{"formula": "cesium strontium iodide", "sg": "Cmcm", "xc": "r²SCAN, harmonic", "lowest zone-centre optical mode frequency calculated with r2SCAN (negative if imaginary) [cm^-1]": 27, "frequency of the top phonon branch at Γ at the r2SCAN level, ignoring LO-TO splitting [cm^-1]": 130, "min. cell-doubling phonon freq. (r2SCAN, imaginary as negative) [cm^-1]": 15, "max. imag. phonon freq. (r2SCAN, listed as negative, 0 if none) [cm^-1]": 0, "maximum phonon frequency (r2SCAN) [cm^-1]": 152, "avg. phonon freq. (DFT, r2SCAN) [cm^-1]": 65}